Task: estimate the rVV10 result for In3GaSe4 in R3m (+3% biaxial strain in the (0001) plane, other dimensions held).
Answer: lowest q = 0 optical phonon frequency ν_opt (minus sign if imaginary) 16.03 cm-1

Q: What does r2SCAN+rVV10 with HSE06 band edges give for the ThSe2(100)/CdZnTe2(001) [zincblende (100)] heterojunction?
A: The VBO (ThSe2 − CdZnTe2) is -1.20 eV and the CBO (ThSe2 − CdZnTe2) is -1.68 eV.

Q: What does DFT (r2SCAN) give for TiTaAl6 in C2/m?
A: The near-Fermi-level density of states (DOS, window half-width ≈ 0.2 eV) is 0.297 states/eV per atom.

Q: What does DFT (r2SCAN) give for Cs5IrO6 in C2/m, #12?
A: The local magnetic moment on Ir is 0.76 Bohr magnetons.